First-principles data

When alpha-PbO2-type tin dioxide is calculated with SevenNet-0+D3(BJ) (machine-learned potential), the unit cell volume is 146.0 Å³ and the number of formula units Z is 4. We ran MS1 on HfTaNb (No. 156) and found that its volume of the conventional unit cell is 56.60 Å³ and its number of formula units Z is 1.